First-principles data

| crystal | space group | system | functional | V/N [Å³ per atom] |
|---|---|---|---|---|
| lanthanum yttrium oxide (LaYO3) | P-6m2 | - | r²SCAN+D3(BJ) | 20.5 |
| SnSr6O8 | Fm-3m | - | DFT-r2SCAN | 17.4 |
| IrRh2Y3 | P4/mmm | - | DFT-r2SCAN | 19.9 |
| CuAu5Si | P4/mmm | - | DFT-r2SCAN | 16.9 |
| RuLa2KO6 | P21/c | - | DFT-r2SCAN | 14.8 |
| Ga2Cu3Sr | Cmcm | - | DFT-r2SCAN | 17.6 |
| NiIr8 | I4/mmm | - | SevenNet-l3i5 (machine-learned potential) | 14.3 |
| Al2In3As5 | R3m | at a pressure of 3 GPa | DFT (LDA) | 24.4 |